{"compound": "AsN2U2", "space_group": "P-3m1", "method": "r²SCAN", "colour CIELAB (L*)": 72, "colour CIELAB (a*)": 1, "colour CIELAB (b*)": 3, "colour CIELAB (C*)": 3}
{"compound": "AsGeS2Th4", "space_group": "P2/m", "method": "r²SCAN+rVV10", "colour CIELAB (L*)": 65, "colour CIELAB (a*)": 1, "colour CIELAB (b*)": 9, "colour CIELAB (C*)": 9}
{"compound": "Cu", "space_group": "Fm-3m", "method": "r²SCAN", "colour CIELAB (L*)": 85, "colour CIELAB (a*)": 0.00, "colour CIELAB (b*)": 8, "colour CIELAB (C*)": 8}
{"compound": "Al3Ge2Hf3Pd", "space_group": "P-62m", "method": "r²SCAN", "colour CIELAB (L*)": 78, "colour CIELAB (a*)": -5, "colour CIELAB (b*)": 7, "colour CIELAB (C*)": 9}
{"compound": "Mg2NiRh", "space_group": "P4/mmm", "method": "r²SCAN", "colour CIELAB (L*)": 83, "colour CIELAB (a*)": -2, "colour CIELAB (b*)": 7, "colour CIELAB (C*)": 7}
{"compound": "AlMn2Mo", "space_group": "Fm-3m", "method": "r²SCAN", "colour CIELAB (L*)": 76, "colour CIELAB (a*)": -3, "colour CIELAB (b*)": -1, "colour CIELAB (C*)": 3}
{"compound": "GeP3", "space_group": "Pmm2", "method": "r²SCAN", "colour CIELAB (L*)": 82, "colour CIELAB (a*)": -1, "colour CIELAB (b*)": 0.00, "colour CIELAB (C*)": 1}
{"compound": "ScRh5Zn4", "space_group": "P4/mmm", "method": "r²SCAN", "colour CIELAB (L*)": 76, "colour CIELAB (a*)": -1, "colour CIELAB (b*)": 3, "colour CIELAB (C*)": 3}
{"compound": "Au8Cu4Sr", "space_group": "I4/mmm", "method": "r²SCAN", "colour CIELAB (L*)": 83, "colour CIELAB (a*)": 3, "colour CIELAB (b*)": 9, "colour CIELAB (C*)": 10}
{"compound": "As3MgPt4Sr2", "space_group": "P-4m2", "method": "r²SCAN", "colour CIELAB (L*)": 75, "colour CIELAB (a*)": -5, "colour CIELAB (b*)": 10, "colour CIELAB (C*)": 11}
{"compound": "Mg3Sc2TaN6", "space_group": "C2/m", "method": "r²SCAN", "colour CIELAB (L*)": 48, "colour CIELAB (a*)": 2, "colour CIELAB (b*)": -11, "colour CIELAB (C*)": 11}
{"compound": "Ca4LaS5", "space_group": "I4/mmm", "method": "r²SCAN", "colour CIELAB (L*)": 38, "colour CIELAB (a*)": 0.00, "colour CIELAB (b*)": -8, "colour CIELAB (C*)": 8}